DFT results

We ran r²SCAN+rVV10 on RbLiSnO2 (C2/m) and found that its hull distance is 53 meV atom⁻¹, its cohesion energy is 4.02 eV/atom, its ρ_calc is 4.42 g/cm3 and its formation energy with SOC is -1.689 eV/atom.
When tetragonal ordered Sc0.75In0.25N (I4/mmm, tetragonal) (P = 1.5 GPa) is calculated with r²SCAN, the cell parameter a is 4.536 Å, the length of lattice vector c is 9.101 Å, the ρ_calc is 5.421 g/cm3, the mean distance to the closest neighbouring atom is 2.242 Å, the minimum first-shell coordination distance d_min of N is 2.198 Å and the largest N–ligand distance in the first coordination shell is 2.352 Å.
When BaLaInSe4 (P21/m) is calculated with r²SCAN+rVV10, the hull distance is 76 meV atom⁻¹, the cohesion energy is 4.59 eV/atom and the ρ_calc is 5.50 g/cm3.
We ran r²SCAN+rVV10 on trigonal HgSiN (P-3m1, trigonal) (wavelength: 633, thickness: 10) and found that its color coordinate a* is -2, its b* color value (+ yellow, − blue) is 7, its C* value in CIELAB colour space is 7, its α_sol (flat surface) is 37 %, its T_vis (daylight, 10 nm thick film) is 69 % and its width of the energy window where the principal components of Re ε differ in sign is 1.05 eV.